1. monoclinic HfO2 (P21/c, No. 14), v_{Hf} center: PBE0 (remark: v_Hf(-4) may not be converged) metastable (3-/4-) defect level above the top of the valence band 2.28 eV